DFT results

Compound  Space group  Method  Result
InGaSeTe  P-6m2  LDA  unit-cell volume 223.1 Å³; number of formula units Z 2; volume per atom 27.89 Å³
B2 NiAl  Pm-3m  GGA-PBEsol  volume of the unit cell 23.43 Å³; number of atoms in the cell 2
LaAuZn2Si  Imm2  PET-MAD-S 1.6 (machine-learned potential)  cell volume V (10 atoms) 191.1 Å³
Y6MgAl3  P21/m  r²SCAN  unit cell volume (20 atoms) 521.4 Å³; volume per atom 26.07 Å³
HfZrAg  I4mm  PET-OMat-S (machine-learned potential)  conventional cell volume (Z = 2) 126.8 Å³
Mo4SSeTe6  P3m1  rev-vdW-DF2  conventional cell volume 284.1 Å³; number of formula units Z 1; volume per atom 23.67 Å³
TiTeSe4  C2/m  rVV10  unit cell volume 309.7 Å³; number of atoms in the cell 12
FeSn3(PO4)6  R3  r2SCAN+U  unit cell volume (hexagonal axes, Z = 3) 1418 Å³; volume per atom 13.90 Å³
SrRu2Ge2  I4/mmm  r²SCAN  unit cell volume 192.7 Å³; number of formula units Z 2
Mn3FeRh6  Cm  r²SCAN  unit-cell volume 275.8 Å³; number of atoms in the cell 20
GeO2  I41/amd  rigid-ion Morse (force field)  unit cell volume (12 atoms) 122.3 Å³
TiGa2Al  I-4m2  r²SCAN  conventional cell volume 123.7 Å³; number of formula units Z 2